RuCo2Ni [P4/mmm, no. 123] | PBE | unit cell volume: 46.70 Å³ | number of formula units Z: 1
L10 NiFe | PET-OMat-S (machine-learned potential) | unit cell volume: 22.39 Å³ | number of formula units Z: 1
Cr4SiS8 [F-43m] | PBE | unit cell volume (Z = 4): 827.8 Å³
Ge17Se2 [P-3m1, no. 164] | r2SCAN+rVV10 | unit cell volume: 437.6 Å³ | number of formula units Z: 1
natisite-type Li2VSiO5 | PBE+U | unit cell volume (18 atoms): 186.5 Å³
Ruddlesden-Popper Sr3Fe2O6 | r2SCAN+U | unit cell volume (22 atoms): 304.3 Å³
Li2H6PtO6 [P-3, no. 147] | rVV10 | unit cell volume (15 atoms): 113.7 Å³
rutile FeF2 [P42/mnm] | r²SCAN | unit cell volume (6 atoms): 71.91 Å³ | volume per atom: 11.98 Å³
NbSbP2O10 [P4mm, no. 99] | PET-MAD-S 1.6 (machine-learned potential) | unit cell volume (14 atoms): 163.5 Å³ | volume per atom: 11.68 Å³
ZrTiPd [P4/nmm, no. 129] | PBEsol | unit cell volume: 104.9 Å³ | number of formula units Z: 2 | volume per atom: 17.49 Å³
LaYAuZn [F-43m, no. 216] | mBEEF | unit cell volume: 395.8 Å³ | number of atoms in the cell: 16
half-Heusler NbFeSb | MACE-MPA-0+D3(BJ) (machine-learned potential) | unit cell volume (Z = 4): 200.7 Å³ | volume per atom: 16.73 Å³
Pb3HgSe2Te2 [R-3m, no. 166] | GFN1-xTB (tight binding) | unit cell volume (hexagonal axes): 652.9 Å³ | number of formula units Z: 3
Pd6In2Sb [P-62m, no. 189] | r²SCAN | unit cell volume: 153.5 Å³ | number of formula units Z: 1 | volume per atom: 17.05 Å³
La2Hg2Cd12Zn3 [R-3m] | r²SCAN | unit cell volume (hexagonal axes): 1232 Å³ | number of formula units Z: 3
ScGeSbSe4 [R3m, no. 160] | rev-vdW-DF2 | unit cell volume (hexagonal axes): 522.5 Å³ | number of formula units Z: 3
Al2Si2S3O3 [P1, no. 1] | LAK | unit cell volume (Z = 1): 145.4 Å³
ZrGeO4 [P-4m2, no. 115] | MACE-MPA-0 (machine-learned potential) | unit cell volume (Z = 1): 66.26 Å³ | volume per atom: 11.04 Å³
Pt4Ge8P [P4mm, no. 99] | r²SCAN | unit cell volume: 246.7 Å³ | number of formula units Z: 1
HfTaNb6 [Amm2, no. 38] | r²SCAN | unit cell volume (16 atoms): 295.8 Å³
Ta2W9Mo [P-3m1, no. 164] | PET-MAD-S 1.6 (machine-learned potential) | unit cell volume: 194.5 Å³ | number of formula units Z: 1
cubic Mg2Sn | SCAN | unit cell volume (12 atoms): 308.8 Å³
Ba8Sr23MgO32 [Pmmm, no. 47] | PBE0 | unit cell volume: 1155 Å³ | number of formula units Z: 1
thortveitite-type Zn2V2O7 | PBE | unit cell volume (Z = 2): 287.1 Å³